Pd3CuSb8 (space group No. 148) by r2SCAN => field gradient Vzz (Pd) -2.17 ×10²¹ V/m², field gradient's asymmetry (Pd) 0.39, quadrupole coupling size (Pd) 34.6 MHz, highest NQR line (Pd) 10.1 MHz, field gradient Vzz (Cu) -0.99 ×10²¹ V/m², field gradient's asymmetry (Cu) 0.00
Bi3AsTe3 (space group P21/m), (101) surface, ending in Bi over AsTe3 by r2SCAN+rVV10 => calculated gap at face 0.26 eV
AcSF (space group No. 129), substitutional iron impurity at the actinium site (Fe_Ac), defect formation energy minimized over growth conditions by r2SCAN with HSE06 band edges => formation energy with Fermi level in mid gap 2.08 eV
Ta5MoSi2 (space group No. 115) by PBEsol+DMFT => largest lasting moment of a d shell in the paramagnet 0.092 μB, largest instantaneous moment of a d shell 1.734 μB, mass enhancement of the quasiparticles 1.017